First-principles data

crystal, symmetry, method, result
Gd3O6Sc, Ia-3, r²SCAN, unit cell volume (80 atoms) 1178 Å³; volume per atom 14.73 Å³
IrMnPdTi, P4_2/mmc, GGA-PBEsol, unit cell volume (Z = 2) 111.0 Å³
MnMoP2, P63/mmc, r²SCAN, unit cell volume 110.6 Å³; number of atoms in the cell 8
tetragonal rubidium dihydrogen orthophosphate, -, r2SCAN+D4, unit-cell volume (Z = 4) 409.6 Å³
H2OSi, P-4, r2SCAN+D4, volume of the conventional unit cell (16 atoms) 209.6 Å³; volume per atom 13.10 Å³
C2Hf3P2Zr3, Cm, PET-OMAD-S (machine-learned potential), cell volume 317.2 Å³; number of formula units Z 2
BeCs4Sb2, R-3m, r²SCAN, unit cell volume (hexagonal axes) 1068 Å³; number of formula units Z 3; volume per atom 50.88 Å³
Cu3In3Sb2, Pmm2, GGA-PBE, unit cell volume 184.3 Å³; number of formula units Z 1; volume per atom 23.04 Å³
F6FeLiRb2, P-3m1, MACE-MPA-0+D3(BJ) (machine-learned potential), volume of the unit cell 164.3 Å³; number of formula units Z 1; volume per atom 16.43 Å³
Hf3ReS8, Pmm2, PBE+D3(BJ), unit-cell volume 241.3 Å³; number of formula units Z 1; volume per atom 20.11 Å³
MgMnTe2, P-3m1, r2SCAN+rVV10, cell volume V 101.2 Å³; number of formula units Z 1
ScSnSbS5, P21/m, r2SCAN+rVV10, volume of the unit cell 1499 Å³; number of formula units Z 8
strontium yttrate, Pnma, HSE, cell volume (Z = 4) 408.0 Å³
SiGe, P-3m1, Tersoff (force field), cell volume (8 atoms) 170.2 Å³; volume per atom 21.28 Å³
Hf5Si, R32, r²SCAN, volume of the conventional unit cell (hexagonal axes) 370.0 Å³; number of formula units Z 3
Pd5Ge2, C2/c, r²SCAN, volume of the unit cell 430.1 Å³; number of atoms in the cell 28